Calculated properties

Nb1 Ta2 Te6 [#12]
functional: r²SCAN+rVV10
volume: 27 Å³/atom